When AlBF7Li (R3) is calculated with r²SCAN+rVV10, the unit cell volume (hexagonal axes, 30 atoms) is 389.1 Å³.

When NaCaBiWO6 (R3) is calculated with DFT (r2SCAN), the unit cell volume (hexagonal axes) is 412.2 Å³ and the number of formula units Z is 3.

When AsBePSi (I2_12_12_1) is calculated with DFT (r2SCAN), the unit cell volume is 284.5 Å³ and the number of atoms in the cell is 16.

We ran EAM (force field) on Al3Co (Cmcm) and found that its unit cell volume (Z = 4) is 242.9 Å³.

When WZr3 (Pm-3n) is calculated with hybrid DFT (HSE06), the unit cell volume (8 atoms) is 164.5 Å³ and the volume per atom is 20.56 Å³.

When VW (Cmmm) is calculated with DFT (r2SCAN), the unit cell volume is 58.63 Å³ and the number of atoms in the cell is 4.

When cubic Ag2O (Pn-3m) is calculated with MACE-MPA-0 (machine-learned potential), the unit cell volume is 112.9 Å³ and the number of formula units Z is 2.

We ran DFT-PBEsol on W3Re (Immm) and found that its unit cell volume is 123.4 Å³ and its number of atoms in the cell is 8.

When V2OTe2 (I4/mmm) is calculated with r²SCAN+rVV10, the unit cell volume (Z = 2) is 213.3 Å³.

We ran r²SCAN+SOC on NbGa3 (I4/mmm) and found that its unit cell volume (Z = 2) is 125.3 Å³ and its volume per atom is 15.67 Å³.

We ran DFT-PBEsol on AsNaSe2 (Pbca) and found that its unit cell volume is 1635 Å³, its number of atoms in the cell is 64 and its volume per atom is 25.55 Å³.

We ran DFT-PBEsol on As2Ni4Ti (P4_2/mnm) and found that its unit cell volume is 175.1 Å³ and its number of formula units Z is 2.

When C5Si4Ta (Imm2) is calculated with DFT-PBEsol, the unit cell volume (Z = 2) is 220.6 Å³ and the volume per atom is 11.03 Å³.

When Cd2STe (R3m) is calculated with DFT (r2SCAN), the unit cell volume (hexagonal axes) is 362.3 Å³ and the number of formula units Z is 3.

When Na2Ti3O7 (P21/m) is calculated with DFT (r2SCAN), the unit cell volume (Z = 2) is 289.4 Å³.

We ran DFT-PBEsol on O3Te3W2 (Cmmm) and found that its unit cell volume is 370.0 Å³ and its number of atoms in the cell is 16.

When Ga3MnNi2 (P4/mmm) is calculated with DFT-PBEsol, the unit cell volume is 72.67 Å³ and the number of formula units Z is 1.

When AsCsGe5La12O13Zn6 (P2_1/m) is calculated with DFT (r2SCAN), the unit cell volume (76 atoms) is 1504 Å³.

When PbSSeSn (Pmm2) is calculated with DFT-PBE, the unit cell volume (4 atoms) is 113.0 Å³.

When BiCsO2 (C2/c) is calculated with PBE+D3(BJ), the unit cell volume (16 atoms) is 389.6 Å³.

We ran DFT (r2SCAN) on CuInSe2 (R-3m) and found that its unit cell volume (hexagonal axes, 12 atoms) is 316.8 Å³.

When CsLi2Sb (Pmmn) is calculated with DFT (r2SCAN), the unit cell volume is 256.4 Å³, the number of formula units Z is 2 and the volume per atom is 32.05 Å³.

We ran r²SCAN+D4 on BiS6Sc3 (C2/c) and found that its unit cell volume is 919.6 Å³, its number of formula units Z is 4 and its volume per atom is 22.99 Å³.

We ran DFT-PBEsol on half-Heusler NbCoSb (F-43m) and found that its unit cell volume is 205.3 Å³ and its number of formula units Z is 4.